Simulation summary

Compound & Symmetry & Method & Result \\
\hline
Nb2FeSi2 & C2/m & DFT (r2SCAN) & EFG V$_{zz}$ (Fe) 3.53 ×10²¹ V/m²; η$_{Q}$(Fe) 0.59 \\
hexagonal Ru$_{2}$Mg$_{4}$LiH$_{13}$ & P6$_{3}$/mmc & DFT (r2SCAN) & EFG V$_{zz}$ (Li) -0.28 ×10²¹ V/m²; η$_{Q}$(Li) 0.00; Li NQCC (absolute value) 0.268 MHz; highest-frequency Li NQR line 0.134 MHz; EFG V$_{zz}$ (Ru) 0.152 ×10²¹ V/m²; η$_{Q}$(Ru) 0.00 \\
orthorhombic CoTiB & Pnma & DFT (r2SCAN) & EFG V$_{zz}$ (Ti) -1.05 ×10²¹ V/m²; η$_{Q}$(Ti) 0.47; Ti NQCC (absolute value) 6.26 MHz; highest-frequency Ti NQR line 1.31 MHz; EFG V$_{zz}$ (Co) 2.77 ×10²¹ V/m²; η$_{Q}$(Co) 0.84 \\
trigonal NiMgNaAtO$_{6}$ & P312 & r2SCAN+U & EFG V$_{zz}$ (At) 7.45 ×10²¹ V/m²; η$_{Q}$(At) 0.00; EFG V$_{zz}$ (O) 13.5 ×10²¹ V/m²; η$_{Q}$(O) 0.36; O NQCC (absolute value) 8.37 MHz; highest-frequency O NQR line 2.45 MHz \\
tetragonal Ga$_{5}$PdRu$_{4}$ & P4/mmm & DFT (r2SCAN) & EFG V$_{zz}$ (Pd) -4.49 ×10²¹ V/m²; η$_{Q}$(Pd) 0.00; Pd NQCC (absolute value) 71.7 MHz; highest-frequency Pd NQR line 21.5 MHz \\
monoclinic GaFe$_{3}$Mn & P2$_{1}$/m & DFT (r2SCAN) & EFG V$_{zz}$ (Mn) 2.14 ×10²¹ V/m²; η$_{Q}$(Mn) 0.40; Mn NQCC (absolute value) 17.1 MHz; highest-frequency Mn NQR line 4.96 MHz; EFG V$_{zz}$ (Ga) 0.70 ×10²¹ V/m²; η$_{Q}$(Ga) 0.19 \\
monoclinic PtTeCl$_{2}$ & P2$_{1}$/m & r2SCAN+rVV10 & EFG V$_{zz}$ (Te) 62.5 ×10²¹ V/m²; η$_{Q}$(Te) 0.53 \\
tetragonal BiPd$_{5}$Te & P4/mmm & DFT (r2SCAN) & EFG V$_{zz}$ (Bi) -4.86 ×10²¹ V/m²; η$_{Q}$(Bi) 0.00; Bi NQCC (absolute value) 49.6 MHz; highest-frequency Bi NQR line 8.26 MHz; EFG V$_{zz}$ (Te) 13.3 ×10²¹ V/m²; η$_{Q}$(Te) 0.00 \\
rhombohedral Al$_{2}$ZnAgSc$_{4}$ & R$\bar{3}$m & DFT (r2SCAN) & EFG V$_{zz}$ (Al) -0.04 ×10²¹ V/m²; η$_{Q}$(Al) 0.00; Al NQCC (absolute value) 0.154 MHz; highest-frequency Al NQR line 0.046 MHz \\
tetragonal Al$_{4}$Cu$_{9}$La & I4/mcm & DFT (r2SCAN) & EFG V$_{zz}$ (La) 0.55 ×10²¹ V/m²; η$_{Q}$(La) 0.00; La NQCC (absolute value) 2.76 MHz; highest-frequency La NQR line 0.591 MHz; EFG V$_{zz}$ (Al) -1.19 ×10²¹ V/m²; η$_{Q}$(Al) 0.47 \\
monoclinic Y$_{5}$PSe$_{5}$ & C2/m & r2SCAN+rVV10 & EFG V$_{zz}$ (P) 1.23 ×10²¹ V/m²; η$_{Q}$(P) 0.30 \\
monoclinic TaTi$_{2}$Zr$_{3}$N$_{6}$ & C2/m & DFT (r2SCAN) & EFG V$_{zz}$ (Ti) -0.22 ×10²¹ V/m²; η$_{Q}$(Ti) 0.31; Ti NQCC (absolute value) 1.32 MHz; highest-frequency Ti NQR line 0.281 MHz; EFG V$_{zz}$ (Ta) 1.58 ×10²¹ V/m²; η$_{Q}$(Ta) 0.45 \\